- tetragonal MgCd2ZnSe4 (space group I-4), Cd vacancy defect, site 2c at 0 0.5 0.25: r2SCAN+rVV10 with HSE06 band edges PL band width W(300 K) for electron capture by the -1 state 0.38 eV
- tetragonal CdZnSi2P4 (space group I-4), Fe substituting for Zn: r2SCAN with HSE06 band edges PL band width W(300 K) for hole capture by the -1 state 0.22 eV
- Ba4Hf3O10 (space group I4/mmm), K on Ba's site, site 4e at 0 0 0.3: r2SCAN with HSE06 band edges PL band width W(300 K) for electron capture by the 0 state 0.62 eV
- T-yttrium tantalate, Ta-on-Y antisite defect: r2SCAN with HSE06 band edges (remark: further charges may be stable) PL band width W(300 K) for hole capture by the +1 state 0.62 eV